DFT results

formula	symmetry	functional	result
hexagonal Ag3Al2Ca	P6/mmm	DFT-r2SCAN	volume-normalised absorption cross-section of a small spherical particle in water over 400–700 nm 26 μm²/μm³; volume-normalised absorption cross-section of a small spherical particle in water over 700–1350 nm 5.0 μm²/μm³
monoclinic C12H19NO4	P21	r2SCAN+rVV10	electron effective mass m* 6.40 mₑ